Simulation summary

VSb2 (vanadium diantimonide) (I4/mcm, tetragonal) by PBEsol -> density 8.36 g/cc, ΔE vs. competing phases 23 meV/atom, density of states at the Fermi level 0.89 per eV per atom